Formula & Symmetry & Case & Theory & Remark & Result \\
\hline
ordered Hg0.75Cd0.25S & #215 & - & rSCAN & doubtful: it includes the strain energy of another functional's geometry & formation energy -0.35 eV/atom \\
Rb2TeO4 (rubidium tellurate) & #121 & - & HSE06 & - & calculated band gap 4.85 eV \\
AcVO4 & I41/amd & - & r²SCAN & - & energy above hull 0.0 meV/atom; cohesive energy 6.55 eV/atom; density 5.79 g/cm³; formation energy with spin-orbit coupling -3.289 eV/atom \\
AlB2O6Sc & #148 & holes & r2SCAN with spin–orbit coupling & - & Seebeck coefficient at 300 K (doping 1e+18 per cm³) 678 μV/K; Seebeck coefficient at 300 K (doping 1e+19 per cm³) 480 μV/K; Seebeck coefficient at 300 K (doping 1e+20 per cm³) 288 μV/K; Seebeck coefficient at 300 K (doping 1e+21 per cm³) 139 μV/K \\
CuO2Pt & #53 & - & r2SCAN shifted to the HSE06 gap & - & refractive index at long wavelengths 2.75; electronic permittivity 7.54; refractive index at 589 nm 3.05; birefringence at long wavelengths 0.178; birefringence at 589 nm 0.268; onset of direct absorption at 1 per μm 2.85 eV \\
MgPt7Ge2 & I4/mmm & - & r²SCAN & - & plasma frequency 3.84 eV; rms Fermi velocity 4.26 ×10⁵ m/s; resistivity times mean free path 16.5 ×10⁻¹⁶ Ω m²; lowest plasma frequency 3.60 eV; highest plasma frequency 3.95 eV; resistivity times mean free path along best axis 16.2 ×10⁻¹⁶ Ω m² \\
MnSc2Si3 & #194 & - & r²SCAN & - & electrons per atom (filled shells, Sc 3d) 2.0; band centre from the Fermi level (filled shells, Sc 3d) -2.25 eV; electrons per atom (filled shells, Mn 3d) 6.0; band centre from the Fermi level (filled shells, Mn 3d) -2.29 eV; electrons per atom (filled shells, Si 3p) 3.0; band centre from the Fermi level (filled shells, Si 3p) -4.36 eV \\
CrIr2O12V3 & #74 & - & r2SCAN+U & - & volume 13.6 Å³/atom \\
Ac2BiRb3S6 & #12 & N at the S position (NS), site 8j at 0.23 0.34 0.71 & DD-RSH-CAM & - & transition level above valence band (+3/+2) 1.06 eV; transition level below conduction band (+3/+2) 3.27 eV \\
polydymite (trinickel tetrasulfide) & - & u: 12.0, double counting: fixed, kelvin: 600 & PBEsol+DMFT at 600 K with U = 12 eV and a fixed double counting & - & magnetic ions' share of the states at the poorer edge of the gap by DMFT, taken as 0 if there is no gap or a wide band sets it 0.00 % \\
FePt9Zn2 & #123 & - & r²SCAN & - & states at the Fermi level 0.78 per eV per atom \\
Pd3AuB & Pm-3m & - & r²SCAN & - & states at Fermi level with spin-orbit coupling 0.11 per eV per atom \\